Calculated properties

formula, space group, functional, result
Cd4Be3Si3O12S, P-43n, DFT (r2SCAN), rms atomic displacement of cadmium per Cartesian direction at 298 K 0.091 Å; rms atomic displacement of beryllium per Cartesian direction at 298 K 0.080 Å; rms atomic displacement of silicon per Cartesian direction at 298 K 0.068 Å; rms atomic displacement of oxygen per Cartesian direction at 298 K 0.090 Å; rms atomic displacement of sulfur per Cartesian direction at 298 K 0.091 Å
MnAu7, I4/mmm, r2SCAN+SOC, magnetocrystalline anisotropy K -0.58 MJ/m³; anisotropy energy E_ani -0.50 meV per magnetic atom; magnetic polarization J (spin only) 0.39 T